Simulation summary

Formula; Space group; System; Functional; Remark; Result
hexagonal RbMo3Se3; P63/m, no. 176; holes; r2SCAN + spin-orbit coupling; The undoped crystal's own electrons and holes change the coefficient by 10 μV/K or more up to 10²⁰ per cm³ at 300 K, up to 10²⁰ at 600 K and up to 10²⁰ at 900 K, and the second set's often at heavier doping and lower temperature too. Those values, of which some even have their sign reversed, hang on the gap, and on giving electrons and holes the same relaxation time. r2SCAN can close a real gap. HSE06 gives these bands no gap; "Seebeck coefficient (1e+18 cm⁻³ doping, 600 K) -2 μV K⁻¹; Seebeck coefficient (1e+19 cm⁻³ doping, 600 K) -2 μV K⁻¹; Seebeck coefficient (1e+20 cm⁻³ doping, 600 K) -1 μV K⁻¹"
orthorhombic BiGa2OF7; Imm2, no. 44; electrons; HSE06 + spin-orbit coupling; -; "Seebeck coefficient (1e+18 cm⁻³ doping, 600 K) -753 μV K⁻¹; Seebeck coefficient (1e+19 cm⁻³ doping, 600 K) -555 μV K⁻¹; Seebeck coefficient (1e+20 cm⁻³ doping, 600 K) -357 μV K⁻¹; Seebeck coefficient (1e+21 cm⁻³ doping, 600 K) -166 μV K⁻¹"
tetragonal AgGeBO4; I-4, no. 82; electrons; r2SCAN + spin-orbit coupling; -; "Seebeck coefficient (1e+18 cm⁻³ doping, 600 K) -468 μV K⁻¹; Seebeck coefficient (1e+19 cm⁻³ doping, 600 K) -274 μV K⁻¹; Seebeck coefficient (1e+20 cm⁻³ doping, 600 K) -107 μV K⁻¹"
tetragonal CdIn2Se4; I-42m, no. 121; electrons; HSE06 + spin-orbit coupling; -; "Seebeck coefficient (1e+18 cm⁻³ doping, 600 K) -340 μV K⁻¹; Seebeck coefficient (1e+19 cm⁻³ doping, 600 K) -159 μV K⁻¹; Seebeck coefficient (1e+20 cm⁻³ doping, 600 K) -50 μV K⁻¹"
AlB2-type TiB2; P6/mmm, no. 191; electrons; r2SCAN + spin-orbit coupling; The undoped crystal's own electrons and holes change the coefficient by 10 μV/K or more up to 10²¹ per cm³ at 300 K, up to 10²¹ at 600 K and up to 10²¹ at 900 K, and the second set's often at heavier doping and lower temperature too. Those values hang on the overlap, and on giving electrons and holes the same relaxation time. r2SCAN can close a real gap; "Seebeck coefficient (1e+18 cm⁻³ doping, 600 K) -35 μV K⁻¹; Seebeck coefficient (1e+19 cm⁻³ doping, 600 K) -35 μV K⁻¹; Seebeck coefficient (1e+20 cm⁻³ doping, 600 K) -35 μV K⁻¹; Seebeck coefficient (1e+21 cm⁻³ doping, 600 K) -33 μV K⁻¹"
Ag4Hg3Sn2Se9; P1; holes; HSE06 + spin-orbit coupling; -; "Seebeck coefficient (1e+18 cm⁻³ doping, 600 K) 626 μV K⁻¹; Seebeck coefficient (1e+19 cm⁻³ doping, 600 K) 430 μV K⁻¹; Seebeck coefficient (1e+20 cm⁻³ doping, 600 K) 246 μV K⁻¹; Seebeck coefficient (1e+21 cm⁻³ doping, 600 K) 108 μV K⁻¹"
tetragonal Bi2OSe2; P4/nmm, no. 129; holes; r2SCAN + spin-orbit coupling; The undoped crystal's own electrons and holes change the coefficient by 10 μV/K or more up to 10¹⁹ per cm³ at 600 K and up to 10²⁰ at 900 K, and the second set's often at heavier doping and lower temperature too. Those values, of which some even have their sign reversed, hang on the gap, and on giving electrons and holes the same relaxation time. r2SCAN usually makes a gap too narrow. HSE06 gives these bands a gap of 0.48 eV; "Seebeck coefficient (1e+18 cm⁻³ doping, 600 K) 4 μV K⁻¹; Seebeck coefficient (1e+19 cm⁻³ doping, 600 K) 310 μV K⁻¹; Seebeck coefficient (1e+20 cm⁻³ doping, 600 K) 165 μV K⁻¹; Seebeck coefficient (1e+21 cm⁻³ doping, 600 K) 89 μV K⁻¹"
monoclinic Cu2ZnSnTe2Se2; C2, no. 5; holes; HSE06 + spin-orbit coupling; -; "Seebeck coefficient (1e+18 cm⁻³ doping, 600 K) 491 μV K⁻¹; Seebeck coefficient (1e+19 cm⁻³ doping, 600 K) 352 μV K⁻¹; Seebeck coefficient (1e+20 cm⁻³ doping, 600 K) 180 μV K⁻¹; Seebeck coefficient (1e+21 cm⁻³ doping, 600 K) 75 μV K⁻¹"
monoclinic InSb2S4F; C2/m, no. 12; electrons; r2SCAN + spin-orbit coupling; -; "Seebeck coefficient (1e+18 cm⁻³ doping, 600 K) -524 μV K⁻¹; Seebeck coefficient (1e+19 cm⁻³ doping, 600 K) -328 μV K⁻¹; Seebeck coefficient (1e+20 cm⁻³ doping, 600 K) -150 μV K⁻¹; Seebeck coefficient (1e+21 cm⁻³ doping, 600 K) -54 μV K⁻¹"
triclinic BaZnSi3O8; P-1, no. 2; electrons; HSE06 + spin-orbit coupling; -; "Seebeck coefficient (1e+18 cm⁻³ doping, 600 K) -487 μV K⁻¹; Seebeck coefficient (1e+19 cm⁻³ doping, 600 K) -292 μV K⁻¹; Seebeck coefficient (1e+20 cm⁻³ doping, 600 K) -119 μV K⁻¹"
tetragonal Ba4Zr3S10; I4/mmm, no. 139; electrons; HSE06 + spin-orbit coupling; -; "Seebeck coefficient (1e+18 cm⁻³ doping, 600 K) -504 μV K⁻¹; Seebeck coefficient (1e+19 cm⁻³ doping, 600 K) -306 μV K⁻¹; Seebeck coefficient (1e+20 cm⁻³ doping, 600 K) -120 μV K⁻¹"
BaY2PdO5; P4/mbm; electrons; HSE06 + spin-orbit coupling; -; "Seebeck coefficient (1e+18 cm⁻³ doping, 600 K) -796 μV K⁻¹; Seebeck coefficient (1e+19 cm⁻³ doping, 600 K) -597 μV K⁻¹; Seebeck coefficient (1e+20 cm⁻³ doping, 600 K) -399 μV K⁻¹; Seebeck coefficient (1e+21 cm⁻³ doping, 600 K) -200 μV K⁻¹"
Ca4LaO(BO3)3; Cm; electrons; r2SCAN + spin-orbit coupling; -; "Seebeck coefficient (1e+18 cm⁻³ doping, 600 K) -639 μV K⁻¹; Seebeck coefficient (1e+19 cm⁻³ doping, 600 K) -442 μV K⁻¹; Seebeck coefficient (1e+20 cm⁻³ doping, 600 K) -250 μV K⁻¹; Seebeck coefficient (1e+21 cm⁻³ doping, 600 K) -70 μV K⁻¹"
monoclinic Lu2O2(O2); C2/m, no. 12; holes; r2SCAN + spin-orbit coupling; -; "Seebeck coefficient (1e+18 cm⁻³ doping, 600 K) 762 μV K⁻¹; Seebeck coefficient (1e+19 cm⁻³ doping, 600 K) 564 μV K⁻¹; Seebeck coefficient (1e+20 cm⁻³ doping, 600 K) 367 μV K⁻¹; Seebeck coefficient (1e+21 cm⁻³ doping, 600 K) 190 μV K⁻¹"
YI3; R-3; electrons; HSE06 + spin-orbit coupling; -; "Seebeck coefficient (1e+18 cm⁻³ doping, 600 K) -757 μV K⁻¹; Seebeck coefficient (1e+19 cm⁻³ doping, 600 K) -559 μV K⁻¹; Seebeck coefficient (1e+20 cm⁻³ doping, 600 K) -360 μV K⁻¹; Seebeck coefficient (1e+21 cm⁻³ doping, 600 K) -162 μV K⁻¹"
monoclinic SnTaF7; P21/m, no. 11; electrons; r2SCAN + spin-orbit coupling; The electrons are so heavy that they may hop rather than move in bands, which the calculation assumes; "Seebeck coefficient (1e+18 cm⁻³ doping, 600 K) -775 μV K⁻¹; Seebeck coefficient (1e+19 cm⁻³ doping, 600 K) -577 μV K⁻¹; Seebeck coefficient (1e+20 cm⁻³ doping, 600 K) -379 μV K⁻¹; Seebeck coefficient (1e+21 cm⁻³ doping, 600 K) -189 μV K⁻¹"
SrTa2O6; P-31m; holes; r2SCAN + spin-orbit coupling; -; "Seebeck coefficient (1e+18 cm⁻³ doping, 600 K) 814 μV K⁻¹; Seebeck coefficient (1e+19 cm⁻³ doping, 600 K) 616 μV K⁻¹; Seebeck coefficient (1e+20 cm⁻³ doping, 600 K) 418 μV K⁻¹; Seebeck coefficient (1e+21 cm⁻³ doping, 600 K) 222 μV K⁻¹"
monoclinic BaSn2O3; C2/c, no. 15; electrons; HSE06 + spin-orbit coupling; -; "Seebeck coefficient (1e+18 cm⁻³ doping, 600 K) -638 μV K⁻¹; Seebeck coefficient (1e+19 cm⁻³ doping, 600 K) -439 μV K⁻¹; Seebeck coefficient (1e+20 cm⁻³ doping, 600 K) -241 μV K⁻¹; Seebeck coefficient (1e+21 cm⁻³ doping, 600 K) -61 μV K⁻¹"
tetragonal Ba2Ca2As2O; I4/mmm, no. 139; holes; HSE06 + spin-orbit coupling; -; "Seebeck coefficient (1e+18 cm⁻³ doping, 600 K) 479 μV K⁻¹; Seebeck coefficient (1e+19 cm⁻³ doping, 600 K) 285 μV K⁻¹; Seebeck coefficient (1e+20 cm⁻³ doping, 600 K) 125 μV K⁻¹; Seebeck coefficient (1e+21 cm⁻³ doping, 600 K) 57 μV K⁻¹"
2H-AgGaO2; P63/mmc, no. 194; holes; HSE06 + spin-orbit coupling; -; "Seebeck coefficient (1e+18 cm⁻³ doping, 600 K) 819 μV K⁻¹; Seebeck coefficient (1e+19 cm⁻³ doping, 600 K) 621 μV K⁻¹; Seebeck coefficient (1e+20 cm⁻³ doping, 600 K) 423 μV K⁻¹; Seebeck coefficient (1e+21 cm⁻³ doping, 600 K) 227 μV K⁻¹"
Sb2S3; P21/c; holes; r2SCAN + spin-orbit coupling; -; "Seebeck coefficient (1e+18 cm⁻³ doping, 600 K) 689 μV K⁻¹; Seebeck coefficient (1e+19 cm⁻³ doping, 600 K) 491 μV K⁻¹; Seebeck coefficient (1e+20 cm⁻³ doping, 600 K) 296 μV K⁻¹; Seebeck coefficient (1e+21 cm⁻³ doping, 600 K) 119 μV K⁻¹"
monoclinic Cu2CdSiTeSe3; Cm, no. 8; electrons; HSE06 + spin-orbit coupling; -; "Seebeck coefficient (1e+18 cm⁻³ doping, 600 K) -340 μV K⁻¹; Seebeck coefficient (1e+19 cm⁻³ doping, 600 K) -164 μV K⁻¹; Seebeck coefficient (1e+20 cm⁻³ doping, 600 K) -80 μV K⁻¹"
SrZr4(AsO4)6; R-3; holes; r2SCAN + spin-orbit coupling; The holes are so heavy that they may hop rather than move in bands, which the calculation assumes; "Seebeck coefficient (1e+18 cm⁻³ doping, 600 K) 820 μV K⁻¹; Seebeck coefficient (1e+19 cm⁻³ doping, 600 K) 622 μV K⁻¹; Seebeck coefficient (1e+20 cm⁻³ doping, 600 K) 423 μV K⁻¹; Seebeck coefficient (1e+21 cm⁻³ doping, 600 K) 223 μV K⁻¹"
orthorhombic Mg2GaPN4; Pmn21, no. 31; holes; HSE06 + spin-orbit coupling; -; "Seebeck coefficient (1e+18 cm⁻³ doping, 600 K) 733 μV K⁻¹; Seebeck coefficient (1e+19 cm⁻³ doping, 600 K) 535 μV K⁻¹; Seebeck coefficient (1e+20 cm⁻³ doping, 600 K) 337 μV K⁻¹; Seebeck coefficient (1e+21 cm⁻³ doping, 600 K) 143 μV K⁻¹"
tetragonal LaCuOTe; P4/nmm, no. 129; holes; HSE06 + spin-orbit coupling; -; "Seebeck coefficient (1e+18 cm⁻³ doping, 600 K) 537 μV K⁻¹; Seebeck coefficient (1e+19 cm⁻³ doping, 600 K) 342 μV K⁻¹; Seebeck coefficient (1e+20 cm⁻³ doping, 600 K) 169 μV K⁻¹; Seebeck coefficient (1e+21 cm⁻³ doping, 600 K) 66 μV K⁻¹"
orthorhombic PdPtS2; Pmmm, no. 47; electrons; HSE06 + spin-orbit coupling; -; "Seebeck coefficient (1e+18 cm⁻³ doping, 600 K) -551 μV K⁻¹; Seebeck coefficient (1e+19 cm⁻³ doping, 600 K) -356 μV K⁻¹; Seebeck coefficient (1e+20 cm⁻³ doping, 600 K) -186 μV K⁻¹; Seebeck coefficient (1e+21 cm⁻³ doping, 600 K) -68 μV K⁻¹"
Ca(NH2)2; P21/c; electrons; r2SCAN + spin-orbit coupling; -; "Seebeck coefficient (1e+18 cm⁻³ doping, 600 K) -487 μV K⁻¹; Seebeck coefficient (1e+19 cm⁻³ doping, 600 K) -292 μV K⁻¹; Seebeck coefficient (1e+20 cm⁻³ doping, 600 K) -120 μV K⁻¹"
rhombohedral Bi2GeS4; R-3m, no. 166; holes; r2SCAN + spin-orbit coupling; The undoped crystal's own electrons and holes change the coefficient by 10 μV/K or more up to 10¹⁸ per cm³ at 600 K and up to 10¹⁹ at 900 K, and the second set's often at heavier doping and lower temperature too. Those values hang on the gap, and on giving electrons and holes the same relaxation time. r2SCAN usually makes a gap too narrow. HSE06 gives these bands a gap of 0.73 eV; "Seebeck coefficient (1e+18 cm⁻³ doping, 600 K) 381 μV K⁻¹; Seebeck coefficient (1e+19 cm⁻³ doping, 600 K) 498 μV K⁻¹; Seebeck coefficient (1e+20 cm⁻³ doping, 600 K) 312 μV K⁻¹; Seebeck coefficient (1e+21 cm⁻³ doping, 600 K) 145 μV K⁻¹"
tetragonal SrS2; I4/mcm, no. 140; holes; HSE06 + spin-orbit coupling; -; "Seebeck coefficient (1e+18 cm⁻³ doping, 600 K) 539 μV K⁻¹; Seebeck coefficient (1e+19 cm⁻³ doping, 600 K) 342 μV K⁻¹; Seebeck coefficient (1e+20 cm⁻³ doping, 600 K) 162 μV K⁻¹; Seebeck coefficient (1e+21 cm⁻³ doping, 600 K) 57 μV K⁻¹"
In3GaO6; R-3; holes; HSE06 + spin-orbit coupling; -; "Seebeck coefficient (1e+18 cm⁻³ doping, 600 K) 814 μV K⁻¹; Seebeck coefficient (1e+19 cm⁻³ doping, 600 K) 616 μV K⁻¹; Seebeck coefficient (1e+20 cm⁻³ doping, 600 K) 417 μV K⁻¹; Seebeck coefficient (1e+21 cm⁻³ doping, 600 K) 218 μV K⁻¹"
Cs2KYF6; Fm-3m; holes; HSE06 + spin-orbit coupling; The holes are so heavy that they may hop rather than move in bands, which the calculation assumes; "Seebeck coefficient (1e+18 cm⁻³ doping, 600 K) 926 μV K⁻¹; Seebeck coefficient (1e+19 cm⁻³ doping, 600 K) 727 μV K⁻¹; Seebeck coefficient (1e+20 cm⁻³ doping, 600 K) 529 μV K⁻¹; Seebeck coefficient (1e+21 cm⁻³ doping, 600 K) 331 μV K⁻¹"
monoclinic BaGaNbO5; C2/c, no. 15; electrons; r2SCAN + spin-orbit coupling; -; "Seebeck coefficient (1e+18 cm⁻³ doping, 600 K) -702 μV K⁻¹; Seebeck coefficient (1e+19 cm⁻³ doping, 600 K) -504 μV K⁻¹; Seebeck coefficient (1e+20 cm⁻³ doping, 600 K) -312 μV K⁻¹; Seebeck coefficient (1e+21 cm⁻³ doping, 600 K) -141 μV K⁻¹"